With r2SCAN+SOC, we obtain for BaSrHfS4 (Cmmm) (+1% biaxial strain in the (001) plane) a calculated bandgap energy of 1.09 eV.

Calculations on Pb3Si11 (I-4m2) with optB88-vdW yield a calculated bandgap energy of 0.00 eV.

In experiments on bulk AuAl2 (Fm-3m), the band gap is 0 eV (a metal, no gap). With DFT-r2SCAN, we obtain for the (311) facet of purple gold (AuAl<sub>2</sub>) (12.7-Å-thick slab) a calculated bandgap energy of 0.00 eV.

With DFT-HSE06, we obtain for monoclinic lead mercury indium iodide (PbHgIn<sub>2</sub>I<sub>4</sub>) (#12) a calculated bandgap energy of 1.40 eV.

As measured, ZnS0.5Te0.5 (alloy) has a band gap of 2.36 eV. With DD-RSH-CAM with spin-orbit coupling, we obtain for Zn2TeS (R3m) a calculated bandgap energy of 1.37 eV.

Calculations on C20H17ClN2O4 (P1) with DFT-HSE06 yield a calculated bandgap energy of 4.12 eV.

With DSH, we obtain for BaCN2 (R-3m) a calculated bandgap energy of 5.38 eV.

Calculations on monoclinic strontium indium plutonium oxide (Sr<sub>2</sub>InPuO<sub>6</sub>) (#14) with DFT-HSE06 yield a calculated bandgap energy of 2.84 eV.

Calculations on Ga2Al3SeI9 (P3) with DFT-r2SCAN yield a calculated bandgap energy of 3.90 eV.

Calculations on trigonal HfZr<sub>3</sub>Si<sub>2</sub>C<sub>6</sub> (#156) with DFT-HSE06 yield a calculated bandgap energy of 1.21 eV.

Calculations on Ti2Pb (Cmcm) with DFT-HSE06 yield a calculated bandgap energy of 0.00 eV.

With DFT-HSE06, we obtain for LiCoAsO4 (Pnma) a calculated bandgap energy of 3.94 eV.

With DFT-PBEsol, we obtain for orthorhombic tungsten niobium carbide (W<sub>3</sub>NbC<sub>4</sub>) (#35) a calculated bandgap energy of 0.00 eV.

With DFT-HSE06, we obtain for monoclinic K<sub>3</sub>Fe(CN)<sub>6</sub> (#14) a calculated bandgap energy of 3.20 eV.

Calculations on monoclinic CH<sub>3</sub>O<sub>3</sub>PSn (#14) with r2SCAN+rVV10 yield a calculated bandgap energy of 4.13 eV.

With DD-r2SCANH, we obtain for monoclinic HgGa<sub>2</sub>Se<sub>2</sub>Te<sub>2</sub> (#5) a calculated bandgap energy of 1.58 eV.